Simulation summary

- SnAg2YCl8 (space group No. 10): r2SCAN+rVV10 Im ε_inter at ħω = 3 eV 0.33, Im ε_inter at ħω = 5 eV 2.1
- Sn3Pd4Si (space group No. 6): r²SCAN Im ε_inter at ħω = 0.5 eV 38, Im ε_inter at ħω = 0.75 eV 28, Im ε_inter at ħω = 1 eV 31, Im ε_inter at ħω = 1.25 eV 28, Im ε_inter at ħω = 1.5 eV 25, Im ε_inter at ħω = 2 eV 25
- Zn7Ir5Sr (space group No. 44): r²SCAN Im ε_inter at ħω = 0.5 eV 88, Im ε_inter at ħω = 0.75 eV 67, Im ε_inter at ħω = 1 eV 43, Im ε_inter at ħω = 1.25 eV 30, Im ε_inter at ħω = 1.5 eV 26, Im ε_inter at ħω = 2 eV 21
- Zr6Ru5Zn (space group Immm): r²SCAN Im ε_inter at ħω = 0.5 eV 56, Im ε_inter at ħω = 0.75 eV 40, Im ε_inter at ħω = 1 eV 37, Im ε_inter at ħω = 1.25 eV 37, Im ε_inter at ħω = 1.5 eV 27, Im ε_inter at ħω = 2 eV 22
- PdNdP (space group No. 194): r²SCAN Im ε_inter at ħω = 0.5 eV 2.8, Im ε_inter at ħω = 0.75 eV 2.3, Im ε_inter at ħω = 1 eV 2.5, Im ε_inter at ħω = 1.25 eV 8.5, Im ε_inter at ħω = 1.5 eV 29, Im ε_inter at ħω = 2 eV 18
- Zn3Mo (space group No. 65): r²SCAN Im ε_inter at ħω = 3 eV 16, Im ε_inter at ħω = 5 eV 12
- 2H-NiAgO2 (space group No. 194): r2SCAN+U Im ε_inter at ħω = 0.5 eV 35, Im ε_inter at ħω = 0.75 eV 6.4, Im ε_inter at ħω = 1 eV 2.4, Im ε_inter at ħω = 1.25 eV 2.3, Im ε_inter at ħω = 1.5 eV 4.5, Im ε_inter at ħω = 2 eV 5.1
- Ga2Ca3Ge4 (space group No. 12): r²SCAN Im ε_inter at ħω = 0.5 eV 12, Im ε_inter at ħω = 0.75 eV 10, Im ε_inter at ħω = 1 eV 13, Im ε_inter at ħω = 1.25 eV 17, Im ε_inter at ħω = 1.5 eV 19, Im ε_inter at ħω = 2 eV 23
- PdTe2 (space group No. 205): r²SCAN Im ε_inter at ħω = 3 eV 12, Im ε_inter at ħω = 5 eV 4.9
- ZnZr2Sc (space group No. 99): r²SCAN Im ε_inter at ħω = 3 eV 14, Im ε_inter at ħω = 5 eV 7.1
- CaRuSi2 (space group P21/m): r²SCAN Im ε_inter at ħω = 0.5 eV 38, Im ε_inter at ħω = 0.75 eV 26, Im ε_inter at ħω = 1 eV 18, Im ε_inter at ħω = 1.25 eV 14, Im ε_inter at ħω = 1.5 eV 12, Im ε_inter at ħω = 2 eV 12
- Y3PdSi3 (space group C2/m): r²SCAN Im ε_inter at ħω = 0.5 eV 47, Im ε_inter at ħω = 0.75 eV 38, Im ε_inter at ħω = 1 eV 27, Im ε_inter at ħω = 1.25 eV 15, Im ε_inter at ħω = 1.5 eV 13, Im ε_inter at ħω = 2 eV 14
- Co4Zr4Si7 (space group No. 139): r²SCAN Im ε_inter at ħω = 3 eV 15, Im ε_inter at ħω = 5 eV 12
- Ga4Sc3Ge2 (space group No. 189): r²SCAN Im ε_inter at ħω = 0.5 eV 37, Im ε_inter at ħω = 0.75 eV 46, Im ε_inter at ħω = 1 eV 48, Im ε_inter at ħω = 1.25 eV 44, Im ε_inter at ħω = 1.5 eV 44, Im ε_inter at ħω = 2 eV 25
- GaCdPr (space group No. 189): r²SCAN Im ε_inter at ħω = 0.5 eV 28, Im ε_inter at ħω = 0.75 eV 38, Im ε_inter at ħω = 1 eV 40, Im ε_inter at ħω = 1.25 eV 37, Im ε_inter at ħω = 1.5 eV 30, Im ε_inter at ħω = 2 eV 29
- Ir4HfSc3 (space group No. 139): r²SCAN Im ε_inter at ħω = 3 eV 8.4, Im ε_inter at ħω = 5 eV 18
- Sn6SrBa (space group No. 187): r²SCAN Im ε_inter at ħω = 3 eV 17, Im ε_inter at ħω = 5 eV 5.6
- Pd8YCa3 (space group No. 160): r²SCAN Im ε_inter at ħω = 3 eV 11, Im ε_inter at ħω = 5 eV 5.2
- AgMgCa2 (space group No. 38): r²SCAN Im ε_inter at ħω = 3 eV 1.7, Im ε_inter at ħω = 5 eV 3.2
- Ga2PtY2 (space group No. 12): r²SCAN Im ε_inter at ħω = 3 eV 9.4, Im ε_inter at ħω = 5 eV 9.0
- Co4ErB (space group No. 191): r²SCAN Im ε_inter at ħω = 0.5 eV 72, Im ε_inter at ħω = 0.75 eV 57, Im ε_inter at ħω = 1 eV 50, Im ε_inter at ħω = 1.25 eV 37, Im ε_inter at ħω = 1.5 eV 31, Im ε_inter at ħω = 2 eV 22
- HfTa3C4 (space group Pm-3m): r²SCAN Im ε_inter at ħω = 3 eV 5.8, Im ε_inter at ħω = 5 eV 14
- Ni2Co3 (space group No. 166): r²SCAN Im ε_inter at ħω = 3 eV 15, Im ε_inter at ħω = 5 eV 4.0
- Pb3NiDy5 (space group No. 193): r²SCAN Im ε_inter at ħω = 0.5 eV 52, Im ε_inter at ħω = 0.75 eV 38, Im ε_inter at ħω = 1 eV 23, Im ε_inter at ħω = 1.25 eV 19, Im ε_inter at ħω = 1.5 eV 19, Im ε_inter at ħω = 2 eV 16
- InHg2Au2PdLa3 (space group No. 38): r²SCAN Im ε_inter at ħω = 3 eV 10, Im ε_inter at ħω = 5 eV 6.5
- In7Ir2Y (space group No. 139): r²SCAN Im ε_inter at ħω = 0.5 eV 70, Im ε_inter at ħω = 0.75 eV 34, Im ε_inter at ħω = 1 eV 21, Im ε_inter at ħω = 1.25 eV 19, Im ε_inter at ħω = 1.5 eV 18, Im ε_inter at ħω = 2 eV 20
- Ba2ZnSi (space group P21/m): r²SCAN Im ε_inter at ħω = 3 eV 9.9, Im ε_inter at ħω = 5 eV 5.0
- PtCoGe2 (space group No. 11): r²SCAN Im ε_inter at ħω = 0.5 eV 15, Im ε_inter at ħω = 0.75 eV 16, Im ε_inter at ħω = 1 eV 20, Im ε_inter at ħω = 1.25 eV 20, Im ε_inter at ħω = 1.5 eV 25, Im ε_inter at ħω = 2 eV 22
- Ni2PtSe4 (space group P-1): r²SCAN Im ε_inter at ħω = 3 eV 8.7, Im ε_inter at ħω = 5 eV 6.4
- Sm (space group Fm-3m): r²SCAN Im ε_inter at ħω = 0.5 eV 32, Im ε_inter at ħω = 0.75 eV 35, Im ε_inter at ħω = 1 eV 37, Im ε_inter at ħω = 1.25 eV 39, Im ε_inter at ħω = 1.5 eV 27, Im ε_inter at ħω = 2 eV 17
- Heusler AlTaNi2: r²SCAN Im ε_inter at ħω = 0.5 eV 31, Im ε_inter at ħω = 0.75 eV 34, Im ε_inter at ħω = 1 eV 29, Im ε_inter at ħω = 1.25 eV 22, Im ε_inter at ħω = 1.5 eV 12, Im ε_inter at ħω = 2 eV 13
- Be3Os2Fe (space group No. 194): r²SCAN Im ε_inter at ħω = 3 eV 16, Im ε_inter at ħω = 5 eV 11